Computed values

r²SCAN run on SrRh4P2 in P4_2/mnm finished: Drude plasma frequency = 4.16 eV, root-mean-square Fermi velocity = 4.75 ×10⁵ m/s, interconnect figure of merit ρλ = 13.8 ×10⁻¹⁶ Ω m², smallest principal plasma frequency = 3.07 eV, plasma frequency along the direction where it is highest = 5.75 eV, ρλ product along the best axis = 7.33 ×10⁻¹⁶ Ω m²
r²SCAN run on ScAu2 in I4/mmm finished: Drude plasma frequency = 4.61 eV, root-mean-square Fermi velocity = 6.70 ×10⁵ m/s, interconnect figure of merit ρλ = 16.2 ×10⁻¹⁶ Ω m², smallest principal plasma frequency = 4.19 eV, plasma frequency along the direction where it is highest = 4.81 eV, ρλ product along the best axis = 15.8 ×10⁻¹⁶ Ω m²
r²SCAN run on CaIn in Cmmm finished: Drude plasma frequency = 5.15 eV, root-mean-square Fermi velocity = 8.38 ×10⁵ m/s, interconnect figure of merit ρλ = 16.2 ×10⁻¹⁶ Ω m², smallest principal plasma frequency = 3.10 eV, plasma frequency along the direction where it is highest = 6.04 eV, ρλ product along the best axis = 11.9 ×10⁻¹⁶ Ω m²
r²SCAN run on Sc2CoGeSi in C2/m finished: Drude plasma frequency = 1.84 eV, root-mean-square Fermi velocity = 1.94 ×10⁵ m/s, interconnect figure of merit ρλ = 31.9 ×10⁻¹⁶ Ω m², smallest principal plasma frequency = 1.44 eV, plasma frequency along the direction where it is highest = 2.14 eV, ρλ product along the best axis = 21.8 ×10⁻¹⁶ Ω m²
r²SCAN run on Ca2Rh3PtAs4 in P-4m2 finished: Drude plasma frequency = 3.78 eV, root-mean-square Fermi velocity = 4.22 ×10⁵ m/s, interconnect figure of merit ρλ = 15.7 ×10⁻¹⁶ Ω m², smallest principal plasma frequency = 1.93 eV, plasma frequency along the direction where it is highest = 4.42 eV, ρλ product along the best axis = 11.5 ×10⁻¹⁶ Ω m²
r²SCAN run on La3Ni4Cu2 in C2/m finished: Drude plasma frequency = 3.07 eV, root-mean-square Fermi velocity = 2.99 ×10⁵ m/s, interconnect figure of merit ρλ = 16.7 ×10⁻¹⁶ Ω m², smallest principal plasma frequency = 2.50 eV, plasma frequency along the direction where it is highest = 3.75 eV, ρλ product along the best axis = 11.8 ×10⁻¹⁶ Ω m²
r²SCAN run on Ta6W5Fe in Immm finished: Drude plasma frequency = 5.02 eV, root-mean-square Fermi velocity = 5.56 ×10⁵ m/s, interconnect figure of merit ρλ = 11.9 ×10⁻¹⁶ Ω m², smallest principal plasma frequency = 4.56 eV, plasma frequency along the direction where it is highest = 5.66 eV, ρλ product along the best axis = 9.57 ×10⁻¹⁶ Ω m²
r2SCAN+rVV10 run on La3SiSb in Cmmm finished: Drude plasma frequency = 1.72 eV, root-mean-square Fermi velocity = 2.77 ×10⁵ m/s, interconnect figure of merit ρλ = 51.2 ×10⁻¹⁶ Ω m², smallest principal plasma frequency = 1.05 eV, plasma frequency along the direction where it is highest = 2.39 eV, ρλ product along the best axis = 27.4 ×10⁻¹⁶ Ω m²
r²SCAN run on LaIn2 in Fd-3m finished: Drude plasma frequency = 3.01 eV, root-mean-square Fermi velocity = 3.56 ×10⁵ m/s, interconnect figure of merit ρλ = 24.4 ×10⁻¹⁶ Ω m²
r²SCAN run on Sr2Ca5Sn3N2 in Cmmm finished: Drude plasma frequency = 1.33 eV, root-mean-square Fermi velocity = 4.21 ×10⁵ m/s, interconnect figure of merit ρλ = 137 ×10⁻¹⁶ Ω m², smallest principal plasma frequency = 0.66 eV, plasma frequency along the direction where it is highest = 1.73 eV, ρλ product along the best axis = 86.0 ×10⁻¹⁶ Ω m²
r²SCAN run on Mg3RuO6 in R-3 finished: Drude plasma frequency = 1.20 eV, root-mean-square Fermi velocity = 1.41 ×10⁵ m/s, interconnect figure of merit ρλ = 50.6 ×10⁻¹⁶ Ω m², smallest principal plasma frequency = 1.19 eV, plasma frequency along the direction where it is highest = 1.22 eV, ρλ product along the best axis = 47.3 ×10⁻¹⁶ Ω m²
r²SCAN run on FeRh4Cu in P4/mmm finished: Drude plasma frequency = 4.13 eV, root-mean-square Fermi velocity = 2.55 ×10⁵ m/s, interconnect figure of merit ρλ = 8.22 ×10⁻¹⁶ Ω m², smallest principal plasma frequency = 3.31 eV, plasma frequency along the direction where it is highest = 4.49 eV, ρλ product along the best axis = 7.36 ×10⁻¹⁶ Ω m²
r²SCAN run on W6Mo5Fe in P-1 finished: Drude plasma frequency = 4.29 eV, root-mean-square Fermi velocity = 5.20 ×10⁵ m/s, interconnect figure of merit ρλ = 15.0 ×10⁻¹⁶ Ω m², smallest principal plasma frequency = 3.57 eV, plasma frequency along the direction where it is highest = 4.82 eV, ρλ product along the best axis = 11.8 ×10⁻¹⁶ Ω m²
r²SCAN run on Nb10Ge6B in P-31m finished: Drude plasma frequency = 3.09 eV, root-mean-square Fermi velocity = 3.82 ×10⁵ m/s, interconnect figure of merit ρλ = 20.6 ×10⁻¹⁶ Ω m², smallest principal plasma frequency = 2.94 eV, plasma frequency along the direction where it is highest = 3.17 eV, ρλ product along the best axis = 19.7 ×10⁻¹⁶ Ω m²
r²SCAN run on Ti6Nb2Al in C2/m finished: Drude plasma frequency = 2.50 eV, root-mean-square Fermi velocity = 2.11 ×10⁵ m/s, interconnect figure of merit ρλ = 18.4 ×10⁻¹⁶ Ω m², smallest principal plasma frequency = 2.24 eV, plasma frequency along the direction where it is highest = 2.82 eV, ρλ product along the best axis = 15.6 ×10⁻¹⁶ Ω m²
r²SCAN run on Na3Ag2Sn4 in C2/m finished: Drude plasma frequency = 3.06 eV, root-mean-square Fermi velocity = 7.20 ×10⁵ m/s, interconnect figure of merit ρλ = 39.8 ×10⁻¹⁶ Ω m², smallest principal plasma frequency = 2.03 eV, plasma frequency along the direction where it is highest = 3.76 eV, ρλ product along the best axis = 26.0 ×10⁻¹⁶ Ω m²
r²SCAN run on Ti8In in I4/mmm finished: Drude plasma frequency = 2.16 eV, root-mean-square Fermi velocity = 1.83 ×10⁵ m/s, interconnect figure of merit ρλ = 21.0 ×10⁻¹⁶ Ω m², smallest principal plasma frequency = 2.03 eV, plasma frequency along the direction where it is highest = 2.41 eV, ρλ product along the best axis = 16.8 ×10⁻¹⁶ Ω m²
r²SCAN run on Fe5Zn2B2 in Cmce finished: Drude plasma frequency = 3.26 eV, root-mean-square Fermi velocity = 3.06 ×10⁵ m/s, interconnect figure of merit ρλ = 17.0 ×10⁻¹⁶ Ω m², smallest principal plasma frequency = 2.92 eV, plasma frequency along the direction where it is highest = 3.50 eV, ρλ product along the best axis = 13.2 ×10⁻¹⁶ Ω m²
r²SCAN run on Y2Rh5B4 in Fmmm finished: Drude plasma frequency = 2.95 eV, root-mean-square Fermi velocity = 3.63 ×10⁵ m/s, interconnect figure of merit ρλ = 22.3 ×10⁻¹⁶ Ω m², smallest principal plasma frequency = 2.39 eV, plasma frequency along the direction where it is highest = 3.50 eV, ρλ product along the best axis = 16.6 ×10⁻¹⁶ Ω m²
r2SCAN+rVV10 run on Sr2IrAl in R3m finished: Drude plasma frequency = 3.36 eV, root-mean-square Fermi velocity = 4.82 ×10⁵ m/s, interconnect figure of merit ρλ = 21.9 ×10⁻¹⁶ Ω m², smallest principal plasma frequency = 2.86 eV, plasma frequency along the direction where it is highest = 3.59 eV, ρλ product along the best axis = 20.1 ×10⁻¹⁶ Ω m²
r²SCAN run on Mg3Pt in P6_3/mmc finished: Drude plasma frequency = 6.02 eV, root-mean-square Fermi velocity = 7.62 ×10⁵ m/s, interconnect figure of merit ρλ = 11.1 ×10⁻¹⁶ Ω m², smallest principal plasma frequency = 5.94 eV, plasma frequency along the direction where it is highest = 6.06 eV, ρλ product along the best axis = 10.5 ×10⁻¹⁶ Ω m²
r²SCAN run on Sr5Ir2Ga5 in C2/m finished: Drude plasma frequency = 2.78 eV, root-mean-square Fermi velocity = 3.38 ×10⁵ m/s, interconnect figure of merit ρλ = 24.7 ×10⁻¹⁶ Ω m², smallest principal plasma frequency = 1.75 eV, plasma frequency along the direction where it is highest = 3.82 eV, ρλ product along the best axis = 15.5 ×10⁻¹⁶ Ω m²
r²SCAN run on Mg2RhIrO6 in R3 finished: Drude plasma frequency = 1.46 eV, root-mean-square Fermi velocity = 1.71 ×10⁵ m/s, interconnect figure of merit ρλ = 42.8 ×10⁻¹⁶ Ω m², smallest principal plasma frequency = 1.38 eV, plasma frequency along the direction where it is highest = 1.61 eV, ρλ product along the best axis = 36.1 ×10⁻¹⁶ Ω m²
r²SCAN run on ThMgZn4 in P6/mmm finished: Drude plasma frequency = 4.23 eV, root-mean-square Fermi velocity = 5.67 ×10⁵ m/s, interconnect figure of merit ρλ = 16.7 ×10⁻¹⁶ Ω m², smallest principal plasma frequency = 4.16 eV, plasma frequency along the direction where it is highest = 4.38 eV, ρλ product along the best axis = 15.1 ×10⁻¹⁶ Ω m²